ordered Sc$_{0.6}$Al$_{0.4}$N in No. 71 was studied in DFT (PBEsol), where its unit cell volume (20 atoms) equals 203.4 Å³ and its volume per atom equals 10.17 Å³.
Within optB86b-vdW, tetragonal lanthanum dicarbide in No. 139 is found to have a unit-cell volume (Z = 2) of 100.6 Å³.
Within DFT (r2SCAN), pyrite-type ruthenium disulphide is found to have a unit-cell volume (12 atoms) of 178.7 Å³ and a volume per atom of 14.89 Å³.
Within DFT (PBEsol), Ba$_4$ZrO$_6$ in No. 167 is found to have a conventional cell volume (hexagonal axes, Z = 6) of 1190 Å³.
Au$_5$Li$_4$ in No. 139 was studied in DFT (r2SCAN), where its unit-cell volume equals 293.0 Å³, its number of formula units Z equals 2 and its volume per atom equals 16.28 Å³.
Within GFN1-xTB (tight binding), GaAl$_2$BAs$_4$ in No. 38 is found to have a conventional cell volume of 319.6 Å³, a number of atoms in the cell of 16 and a volume per atom of 19.98 Å³.
Pb3In2Br8 in C2/m was studied in r2SCAN+rVV10, where its conventional cell volume equals 994.0 Å³, its number of atoms in the cell equals 26 and its volume per atom equals 38.23 Å³.
Within DFT (PBEsol), Sn$_2$HfZrO$_6$ in No. 123 is found to have a cell volume (10 atoms) of 139.6 Å³.
Within hybrid DFT (HSE06), AlBN$_2$ in No. 160 is found to have a unit cell volume (hexagonal axes, 12 atoms) of 97.53 Å³.
Within DFT (r2SCAN), Ti2MoNi in P4/mmm is found to have a unit-cell volume of 58.31 Å³ and a number of formula units Z of 1.
Within DFT (r2SCAN), ZrV2TaSi8 in C222 is found to have a volume of the conventional unit cell of 338.5 Å³ and a number of atoms in the cell of 24.
Within DFT (r2SCAN), Cr$_3$Fe$_2$N in No. 92 is found to have a conventional cell volume (Z = 4) of 266.6 Å³.
Zr3Se2Te4 in P-3m1 was studied in rVV10, where its unit-cell volume equals 265.1 Å³ and its number of atoms in the cell equals 9.
Within r2SCAN+rVV10, Sn$_2$Zn$_3$SeTe$_4$ in No. 166 is found to have a volume of the conventional unit cell (hexagonal axes) of 759.6 Å³ and a number of atoms in the cell of 30.
MnAg$_3$ in No. 25 was studied in PET-OMat-S (machine-learned potential), where its conventional cell volume (Z = 1) equals 69.15 Å³.
Within DFT (r2SCAN), Be2SiO4 in R-3 is found to have a unit-cell volume (hexagonal axes) of 1113 Å³ and a number of formula units Z of 18.
Hf3MoW2N6 in R32 was studied in r2SCAN+SOC, where its volume of the unit cell (hexagonal axes) equals 452.8 Å³ and its number of atoms in the cell equals 36.
cubic dicalcium stannide was studied in DFT (r2SCAN), where its unit cell volume equals 429.3 Å³ and its number of formula units Z equals 4.
K$_2$BaSnI$_6$ in No. 146 was studied in hybrid DFT (HSE06), where its volume of the conventional unit cell (hexagonal axes, Z = 3) equals 1489 Å³.
CsMgTaO$_4$ in No. 82 was studied in DFT (r2SCAN), where its unit-cell volume (Z = 2) equals 309.1 Å³.
Within PET-OMat-S (machine-learned potential), Ca6SeTeS4 in C2 is found to have a cell volume V (24 atoms) of 609.9 Å³ and a volume per atom of 25.41 Å³.
Ba2LuPO6 in Fm-3m was studied in DFT (r2SCAN), where its conventional cell volume equals 504.6 Å³ and its number of formula units Z equals 4.
In4Te2SeS in R3m was studied in r2SCAN+rVV10, where its volume of the unit cell (hexagonal axes) equals 757.8 Å³, its number of formula units Z equals 3 and its volume per atom equals 31.58 Å³.
BaCaTi2N4 in P4mm was studied in DFT (r2SCAN), where its unit-cell volume equals 118.1 Å³ and its number of atoms in the cell equals 8.
Zr$_3$Ti$_2$O$_5$ in No. 12 was studied in MACE-MPA-0 (machine-learned potential), where its unit cell volume equals 256.4 Å³ and its number of formula units Z equals 2.
Within HSEsol, Li$_2$BaGeSe$_4$ in No. 121 is found to have a unit-cell volume (Z = 2) of 398.9 Å³ and a volume per atom of 24.93 Å³.
ordered Cd$_{0.25}$Hg$_{0.75}$S in No. 215 was studied in optB88-vdW, where its conventional cell volume equals 213.0 Å³ and its number of atoms in the cell equals 8.
KLiCrO4 in Pna21 was studied in DFT (r2SCAN), where its cell volume equals 828.2 Å³ and its number of formula units Z equals 8.
Within vdW-DF3-opt1, Ag$_2$CuSi in No. 123 is found to have a unit cell volume of 60.73 Å³ and a number of atoms in the cell of 4.
K$_2$GaBC$_2$ in No. 12 was studied in DFT (PBEsol), where its volume of the conventional unit cell (Z = 4) equals 345.1 Å³ and its volume per atom equals 14.38 Å³.
LiMnS$_2$ in No. 58 was studied in DFT (r2SCAN), where its unit cell volume equals 130.1 Å³ and its number of atoms in the cell equals 8.
Within MACE-MPA-0+D3(BJ) (machine-learned potential), TiSn$_3$Se$_8$ in No. 164 is found to have a volume of the unit cell (Z = 1) of 297.4 Å³.